First-principles data

With DFT (PBEsol), we obtain for cubic magnesium plumbide (space group #225) a conventional cell volume (12 atoms) of 318.3 Å³.